* CaV$_{0.25}$Ti$_{0.75}$O$_3$ (Pnma), random substitutional alloy: r2SCAN+U mean sizes of spin moments in atomic spheres (V) 0.76 μB
* CoPt$_{0.5}$Sn$_{0.5}$F$_6$ (R-3), random substitutional alloy: r2SCAN+U mean sizes of spin moments in atomic spheres (Co) 2.64 μB
* (V$_{0.875}$Mn$_{0.125}$)$_2$O$_5$ (Pmmn), random substitutional alloy: r2SCAN+rVV10 mean sizes of spin moments in atomic spheres (Mn) 1.54 μB
* LaSc$_{0.25}$Pd$_{0.75}$O$_3$ (Pnma), random substitutional alloy: r²SCAN mean sizes of spin moments in atomic spheres (Pd) 0.16 μB
* Co$_{21}$GaTiB$_6$ (Fm-3m), random substitutional alloy: r²SCAN mean sizes of spin moments in atomic spheres (Co) 1.38 μB, mean sizes of spin moments in atomic spheres (Ti) 0.39 μB, mean sizes of spin moments in atomic spheres (B) 0.09 μB
* Si$_{2.875}$Fe$_{0.125}$N$_4$ (P6$_3$/m), random substitutional alloy: r²SCAN mean sizes of spin moments in atomic spheres (Fe) 2.92 μB
* (Co$_{0.25}$Ni$_{0.75}$)$_2$MnGa (Fm-3m), random substitutional alloy: r²SCAN mean sizes of spin moments in atomic spheres (Co) 1.46 μB, mean sizes of spin moments in atomic spheres (Ni) 0.67 μB, mean sizes of spin moments in atomic spheres (Mn) 3.57 μB
* (Bi$_{0.875}$Ru$_{0.125}$)$_2$Te$_3$ (R-3m), random substitutional alloy: r2SCAN+rVV10 mean sizes of spin moments in atomic spheres (Ru) 0.22 μB